At the r2SCAN level, Ca4NiCd (F-43m) shows a cell volume per atom of 29 Å³/atom.
At the vdW-DF-cx level, SiS2 (P21/c) shows a magnetization M of 0.0 μB per atom.
According to vdW-DF-cx, InAlSb2 (P-4m2) (cell parameters taken from GaAlSb2) (remark: doubtful) has a conduction-band effective mass of 0.26 m0.
According to MS2, Na4H3I (Pm-3m) has a ΔH_f of -0.4 eV per atom.
At the HSE06 level, B2NP (P3m1) shows a calculated minimum direct band gap of 1.835 eV.
At the r2SCAN level, YRu2Si2 (I4/mmm) shows a lowest principal value of ρ_e-ph at 300 K from the r2SCAN functional of 11.28 uOhm cm, a resistivity anisotropy ρ_max/ρ_min (r2SCAN) of 1.67, a resistivity due to phonon scattering at 77 K, calculated with Ziman's formula of 2.06 uOhm cm, a r2SCAN phonon-limited TCR at 300 K of 0.383 % per K, a Drude relaxation time at 300 K (r2SCAN) of 14.5 fs and a ħω_p (r²SCAN) of 4.68 eV.
At the the Bethe-Salpeter equation (on r2SCAN's bands) level, Cs2NaScH6 (Fm-3m) shows a lowest singlet exciton binding energy from the Bethe–Salpeter equation of 1.529 eV, an E(first bright exciton) − E(S_1) of 127 meV, a total oscillator strength per unit volume of the lowest-energy bright exciton of 3.24 per nm³, an oscillator strength of the first bright exciton along its strongest polarization direction of 3.2 per nm³ and an E(S_1) − E(T_1) of 261.4 meV.
According to r2SCAN, TiFe6Zn2Ga4 (Immm) has a ρ_calc of 7.44 g cm⁻³, an energy of cohesion of 3.75 eV per atom and an electronic density of states at the Fermi level N(E_F) of 0.514 per eV per atom.
According to r2SCAN, cubic BN, doped with 10^19.5 cm⁻³ Be, grown at 1100 °C with anion share 0.5 has a log10 hole carrier concentration (cm-3) of 18.99, an E_A − E_V of 0.174 eV, a log₁₀(compensating charge density/cm⁻³) of 16.19 and a supersaturation (μ − μ_sat) of 0.985 eV.
At the r2SCAN level, BaRu2C2 (I4/mmm) shows a ρ_calc of 7.36 g cm⁻³, an energy of cohesion of 5.92 eV per atom and an electronic density of states at the Fermi level N(E_F) of 0.45 per eV per atom.
According to LDA, TiAlN (I-4m2) (remark: doubtful: it includes the strain energy of another functional's geometry) has a ΔH_f of -1.2 eV per atom.
At the the learned potential PET-OMATPES, at its own relaxed structure and not DFT's level, Ti7Ni14Si8 (Fm-3m) shows a V_0 (MLIP-relaxed structure) of 12.46 Å³/atom, a formation energy ΔE_f with structures relaxed and evaluated by a machine-learned interatomic potential of -0.478 eV per atom and a MLIP energy above competing phases (MLIP-relaxed structures) of 267 meV/atom.